DFT results

Calculations on BaCoOS (space group Cmcm, no. 63) (at 300 K) with r2SCAN yield a lattice thermal conductivity within one 100 nm grain (a) of 2.5 W/(m K), a lattice thermal conductivity within one 100 nm grain (b) of 1.8 W/(m K) and a lattice thermal conductivity within one 100 nm grain (c) of 3.2 W/(m K). Calculations on SmBi2O4Br (space group P4/mmm, no. 123) (at 600 K) with r2SCAN yield a lattice thermal conductivity within one 100 nm grain (a) of 3.6 W/(m K), a lattice thermal conductivity within one 100 nm grain (b) of 3.6 W/(m K) and a lattice thermal conductivity within one 100 nm grain (c) of 0.58 W/(m K). With r2SCAN, we obtain for IrP3O9 (space group P-1) (at 300 K) a lattice thermal conductivity within one 100 nm grain (a) of 3.8 W/(m K), a lattice thermal conductivity within one 100 nm grain (b) of 3.7 W/(m K) and a lattice thermal conductivity within one 100 nm grain (c) of 3.8 W/(m K). Calculations on CoAlO3 (space group R-3, no. 148) (at 600 K) with r²SCAN+U yield a lattice thermal conductivity within one 100 nm grain (a) of 13 W/(m K), a lattice thermal conductivity within one 100 nm grain (b) of 13 W/(m K) and a lattice thermal conductivity within one 100 nm grain (c) of 11 W/(m K). With r2SCAN, we obtain for TlIO4 (space group I41/a) (at 300 K) a lattice thermal conductivity within one 100 nm grain (a) of 0.62 W/(m K), a lattice thermal conductivity within one 100 nm grain (b) of 0.62 W/(m K) and a lattice thermal conductivity within one 100 nm grain (c) of 0.59 W/(m K). Calculations on Li3BP2O8 (space group P-1) (at 600 K) with r2SCAN yield a lattice thermal conductivity within one 100 nm grain (a) of 2.0 W/(m K), a lattice thermal conductivity within one 100 nm grain (b) of 2.0 W/(m K) and a lattice thermal conductivity within one 100 nm grain (c) of 2.1 W/(m K). Calculations on CdGe2O5 (space group P-1, no. 2) (at 300 K) with r2SCAN yield a lattice thermal conductivity within one 100 nm grain (a) of 3.1 W/(m K), a lattice thermal conductivity within one 100 nm grain (b) of 2.8 W/(m K) and a lattice thermal conductivity within one 100 nm grain (c) of 2.9 W/(m K). Calculations on KCuNpS3 (space group Cmcm, no. 63) (at 300 K) with r2SCAN yield a lattice thermal conductivity within one 100 nm grain (a) of 3.2 W/(m K), a lattice thermal conductivity within one 100 nm grain (b) of 0.48 W/(m K) and a lattice thermal conductivity within one 100 nm grain (c) of 2.3 W/(m K). With r²SCAN+U, we obtain for LaCoSeO6 (space group P312, no. 149) (at 300 K) a lattice thermal conductivity within one 100 nm grain (a) of 8.0 W/(m K), a lattice thermal conductivity within one 100 nm grain (b) of 8.0 W/(m K) and a lattice thermal conductivity within one 100 nm grain (c) of 5.4 W/(m K). Calculations on BiPdSbO6 (space group P312) (at 300 K) with r2SCAN yield a lattice thermal conductivity within one 100 nm grain (a) of 5.5 W/(m K), a lattice thermal conductivity within one 100 nm grain (b) of 5.5 W/(m K) and a lattice thermal conductivity within one 100 nm grain (c) of 4.2 W/(m K). With r²SCAN+U, we obtain for CoP2O6 (space group C2/c, no. 15) (at 300 K) a lattice thermal conductivity within one 100 nm grain (a) of 2.7 W/(m K), a lattice thermal conductivity within one 100 nm grain (b) of 2.6 W/(m K) and a lattice thermal conductivity within one 100 nm grain (c) of 7.7 W/(m K). Calculations on MgMn5Se6 (space group C2/m, no. 12) (at 300 K) with r2SCAN yield a lattice thermal conductivity within one 100 nm grain (a) of 2.3 W/(m K), a lattice thermal conductivity within one 100 nm grain (b) of 2.1 W/(m K) and a lattice thermal conductivity within one 100 nm grain (c) of 2.3 W/(m K). With r2SCAN, we obtain for La2ScGaO6 (space group P21/c, no. 14) (at 600 K) a lattice thermal conductivity within one 100 nm grain (a) of 2.2 W/(m K), a lattice thermal conductivity within one 100 nm grain (b) of 1.9 W/(m K) and a lattice thermal conductivity within one 100 nm grain (c) of 2.1 W/(m K). Calculations on Ge2S3 (space group Pnma, no. 62) (at 300 K) with r²SCAN+rVV10 yield a lattice thermal conductivity within one 100 nm grain (a) of 0.77 W/(m K), a lattice thermal conductivity within one 100 nm grain (b) of 6.4 W/(m K) and a lattice thermal conductivity within one 100 nm grain (c) of 0.60 W/(m K). With r2SCAN, we obtain for TbVO4 (space group I41/amd, no. 141) (at 300 K) a lattice thermal conductivity within one 100 nm grain (a) of 5.2 W/(m K), a lattice thermal conductivity within one 100 nm grain (b) of 5.2 W/(m K) and a lattice thermal conductivity within one 100 nm grain (c) of 6.8 W/(m K). Calculations on Sr4AlRuO8 (space group Cmmm, no. 65) (at 600 K) with r2SCAN yield a lattice thermal conductivity within one 100 nm grain (a) of 3.0 W/(m K), a lattice thermal conductivity within one 100 nm grain (b) of 2.5 W/(m K) and a lattice thermal conductivity within one 100 nm grain (c) of 3.0 W/(m K). Calculations on K3VS4 (space group Pnma, no. 62) (at 300 K) with r²SCAN+rVV10 yield a lattice thermal conductivity within one 100 nm grain (a) of 0.47 W/(m K), a lattice thermal conductivity within one 100 nm grain (b) of 0.49 W/(m K) and a lattice thermal conductivity within one 100 nm grain (c) of 0.38 W/(m K). Calculations on Ruddlesden–Popper LiLaTiO4 (at 600 K) with r2SCAN yield a lattice thermal conductivity within one 100 nm grain (a) of 3.5 W/(m K), a lattice thermal conductivity within one 100 nm grain (b) of 3.5 W/(m K) and a lattice thermal conductivity within one 100 nm grain (c) of 2.4 W/(m K). With r²SCAN+U, we obtain for InCrO3 (space group R-3, no. 148) (at 300 K) a lattice thermal conductivity within one 100 nm grain (a) of 7.2 W/(m K), a lattice thermal conductivity within one 100 nm grain (b) of 7.2 W/(m K) and a lattice thermal conductivity within one 100 nm grain (c) of 7.0 W/(m K). With r2SCAN, we obtain for CaO2 (space group C2/c, no. 15) (at 300 K) a lattice thermal conductivity within one 100 nm grain (a) of 11 W/(m K), a lattice thermal conductivity within one 100 nm grain (b) of 11 W/(m K) and a lattice thermal conductivity within one 100 nm grain (c) of 9.2 W/(m K). Calculations on alpha-PbO2-type GeO2 (at 600 K) with r2SCAN yield a lattice thermal conductivity within one 100 nm grain (a) of 9.0 W/(m K), a lattice thermal conductivity within one 100 nm grain (b) of 7.8 W/(m K) and a lattice thermal conductivity within one 100 nm grain (c) of 10 W/(m K). With r2SCAN, we obtain for ZnTeO3 (space group Pbca) (at 300 K) a lattice thermal conductivity within one 100 nm grain (a) of 1.6 W/(m K), a lattice thermal conductivity within one 100 nm grain (b) of 1.6 W/(m K) and a lattice thermal conductivity within one 100 nm grain (c) of 0.94 W/(m K). With r²SCAN+rVV10, we obtain for Sr3AsN (space group Pnma, no. 62) (at 300 K) a lattice thermal conductivity within one 100 nm grain (a) of 1.3 W/(m K), a lattice thermal conductivity within one 100 nm grain (b) of 1.6 W/(m K) and a lattice thermal conductivity within one 100 nm grain (c) of 1.4 W/(m K). With r2SCAN, we obtain for Cu2MgSiSe2S2 (space group C2, no. 5) (at 600 K) a lattice thermal conductivity within one 100 nm grain (a) of 1.3 W/(m K), a lattice thermal conductivity within one 100 nm grain (b) of 1.3 W/(m K) and a lattice thermal conductivity within one 100 nm grain (c) of 1.4 W/(m K).